Na2BaNpCl8 (space group P2/m, #10) by r2SCAN+U -> other spins edge below the valence band top 0.00 eV, other spins edge above the conduction band bottom 0.70 eV
alpha-Ta5Si3 by r2SCAN meta-GGA -> mean on site force constant (Ta) 241 N/m, mean on site force constant (Si) 202 N/m